| formula | symmetry | functional | result |
|---|---|---|---|
| CrB-type ScGa | - | DFT-r2SCAN | cell volume (Z = 4) 159.5 Å³ |
| Th$_2$SiH$_2$S | P$\bar{6}$m2 | DFT-r2SCAN | cell volume (Z = 1) 109.9 Å³; volume per atom 18.31 Å³ |
| GaAlAsSb | Pmc2$_1$ | PET-OMat-S (machine-learned potential) | unit-cell volume 214.6 Å³; number of formula units Z 2; volume per atom 26.82 Å³ |
| La$_4$MgMn$_4$I (lanthanum magnesium manganese iodide) | P4/m | DFT-PBE | unit cell volume 260.3 Å³; number of formula units Z 1 |